Computed values

When Ag2As2S7 (space group C2/m, no. 12) is calculated with DFT-r2SCAN, the volume of the unit cell (Z = 2) is 533.1 Å³. When ThCe2CaN4 (space group I4/mmm, no. 139) is calculated with DFT-r2SCAN, the volume of the unit cell is 266.4 Å³ and the number of atoms in the cell is 16. When Ir7Mg4As6 (space group Im-3m, no. 229) is calculated with DFT-PBE, the volume of the unit cell is 547.4 Å³ and the number of formula units Z is 2. When iron(II) niobate (space group P4_2/mnm, no. 136) is calculated with DFT-PBE, the volume of the unit cell is 211.1 Å³ and the number of formula units Z is 2. When ZrV5O3 (space group P31m) is calculated with vdW-DF2, the volume of the unit cell (9 atoms) is 110.1 Å³ and the volume per atom is 12.24 Å³. We ran DFT-r2SCAN on CaY2Co (space group Pnma) and found that its volume of the unit cell (16 atoms) is 445.0 Å³. We ran revTPSS on AlSc2 (space group P6_3/mmc, no. 194) and found that its volume of the unit cell (Z = 2) is 125.6 Å³ and its volume per atom is 20.94 Å³. We ran rev-vdW-DF2 on GaBNAs (space group P3m1, no. 156) and found that its volume of the unit cell (4 atoms) is 56.80 Å³ and its volume per atom is 14.20 Å³. We ran DFT-r2SCAN on Zr4RhAl (space group I422) and found that its volume of the unit cell is 242.4 Å³, its number of formula units Z is 2 and its volume per atom is 20.20 Å³. We ran PET-OMat-S (machine-learned potential) on SbNbC2 (space group P6_3mc, no. 186) and found that its volume of the unit cell (Z = 2) is 159.5 Å³. We ran DFT (LDA) on AlRh2Ta (space group P4/mmm, no. 123) and found that its volume of the unit cell (4 atoms) is 55.80 Å³ and its volume per atom is 13.95 Å³. When TaOTe (space group Cmmm) is calculated with MACE-MPA-0 (machine-learned potential), the volume of the unit cell is 225.2 Å³, the number of formula units Z is 4 and the volume per atom is 18.77 Å³. When VBaO2N (space group Cmc2_1, no. 36) is calculated with DFT-PBE, the volume of the unit cell (Z = 4) is 346.0 Å³. When Al3Co3TaTi (space group R-3m, no. 166) is calculated with DFT-r2SCAN, the volume of the unit cell (hexagonal axes, 24 atoms) is 318.9 Å³. When AlFe2Mo (space group Fm-3m, no. 225) is calculated with revPBE (remark: not the ground state), the volume of the unit cell is 203.5 Å³ and the number of formula units Z is 4. When NbCuK2Se4 (space group Fddd, no. 70) is calculated with r2SCANh, the volume of the unit cell is 1888 Å³ and the number of atoms in the cell is 64.